Computed values

r2SCAN run on monoclinic Co2NiPd6 in C2/m, monoclinic finished: volume = 13.8 Å³/atom
PET-OMat-S (machine-learned potential) run on Mg4SeTe3 in R3m finished: volume = 32.6 Å³/atom